Simulation summary

formula	space group	method	remark	result
CaCu5-type Co₅La	-	DFT (r2SCAN)	-	cell volume V (6 atoms) 88.26 Å³; volume per atom 14.71 Å³
Nd₂H₂I₃Br	P3m1, #156	r²SCAN+rVV10	-	volume of the conventional unit cell 218.6 Å³; number of formula units Z 1; volume per atom 27.33 Å³
CuPTe₂	C2/c, #15	r²SCAN+rVV10	-	conventional cell volume (32 atoms) 843.8 Å³
ordered Cd₀.₅Zn₀.₅S	P-4m2, #115	DFT (r2SCAN)	-	unit cell volume (8 atoms) 178.6 Å³; volume per atom 22.32 Å³
β-quartz germanium dioxide	P6₂22, #180	PET-OMat-S (machine-learned potential)	-	volume of the conventional unit cell 151.1 Å³; number of atoms in the cell 9
AlSiP₄	P2₁/c, #14	DFT (r2SCAN)	-	unit cell volume (Z = 2) 198.4 Å³
Ba2LuFeO6	Fm-3m	DFT (r2SCAN)	not the ground state	unit cell volume 534.9 Å³; number of formula units Z 4
Ni₂CuSr₄LiN₄	Cmmm, #65	DFT (r2SCAN)	-	unit cell volume (Z = 2) 415.7 Å³
AlMg₃N₃	P6₃/mmc, #194	DFT (r2SCAN)	-	cell volume V (14 atoms) 191.5 Å³
Sc₃S₄	I4/mmm, #139	DFT (r2SCAN)	-	volume of the unit cell 275.9 Å³; number of formula units Z 2
Y3Cu2	P4/mbm	DFT (r2SCAN)	-	unit cell volume (10 atoms) 235.8 Å³; volume per atom 23.58 Å³
Be₄Ni₃Co₂Si₂	Immm, #71	DFT (r2SCAN)	-	unit cell volume 214.9 Å³; number of atoms in the cell 22
Mn₃Fe₅	I4/mmm, #139	MEAM (force field)	-	unit cell volume 190.5 Å³; number of atoms in the cell 16
MnCd₂S₃	Cm, #8	DFT (r2SCAN)	-	cell volume 578.2 Å³; number of formula units Z 4
angelellite (Fe4O3(AsO4)2)	P-1	DFT (r2SCAN)	-	unit cell volume 189.2 Å³; number of atoms in the cell 17
ZnHgTe2	R3m	r²SCAN+SOC	-	unit-cell volume (hexagonal axes) 381.1 Å³; number of formula units Z 3
B2 ruthenium aluminide	Pm-3m, #221	DFT (LDA)	-	cell volume (Z = 1) 25.76 Å³
PtNa₃H₅	Imm2, #44	DFT (r2SCAN)	-	cell volume V 252.7 Å³; number of formula units Z 2; volume per atom 14.04 Å³
silica (SiO₂)	R32, #155	DFT (LDA)	-	unit cell volume (hexagonal axes) 429.4 Å³; number of formula units Z 9; volume per atom 15.90 Å³
NiAs-type magnesium telluride	-	r²SCAN+rVV10	-	unit-cell volume 104.0 Å³; number of formula units Z 2; volume per atom 26.01 Å³
Ag₃Ge₅P₆	I-43m, #217	r²SCAN+rVV10	-	volume of the unit cell (56 atoms) 1096 Å³
PbHf₃	Pm-3n, #223	DFT-PBEsol	-	volume of the conventional unit cell (Z = 2) 172.1 Å³
In2NP	P3m1	DFT (r2SCAN)	-	cell volume V (Z = 2) 162.5 Å³
melanothallite (Cu₂OCl₂)	-	r²SCAN+rVV10	-	unit cell volume (40 atoms) 680.4 Å³; volume per atom 17.01 Å³